DFT results

r2SCAN predicts that ZnGa2O2 in P-1 has a cell volume V (80 atoms) of 1146 Å³.

HSE06+D3 predicts that BiCuS2 in Pnma has a cell volume V (Z = 4) of 334.1 Å³ and a volume per atom of 20.88 Å³.

rigid-ion Morse (force field) predicts that cubic BaTiO3 in Pm-3m has a cell volume V (Z = 1) of 64.12 Å³.

r²SCAN+rVV10 predicts that Cd2ZnS3 in Imm2 has a cell volume V of 275.6 Å³, a number of atoms in the cell of 12 and a volume per atom of 22.97 Å³.